Simulation summary

crystal, space group, method, result
spinel ZnGa2O4, No. 227, DFT (PBE), volume of the conventional unit cell (56 atoms) 604.2 Å³
Ba2YCo3O8, P4/mmm, DFT (r2SCAN), volume of the unit cell (Z = 1) 175.3 Å³
CsNa2TaSe3S, No. 8, DFT (PBEsol), cell volume V 497.6 Å³; number of formula units Z 2
CoMn3O4, No. 38, r²SCAN+U, unit cell volume 217.3 Å³; number of formula units Z 2
KMnSn3O8, No. 8, r²SCAN+U, volume of the unit cell 342.2 Å³; number of formula units Z 2; volume per atom 13.16 Å³
NbW3MoC5, No. 156, DFT (r2SCAN), unit cell volume 106.1 Å³; number of atoms in the cell 10
Sc5ZnSn3, No. 193, DFT (r2SCAN), unit cell volume 393.7 Å³; number of atoms in the cell 18
KCu2TaS4, Ama2, r²SCAN+rVV10, cell volume V (Z = 4) 731.8 Å³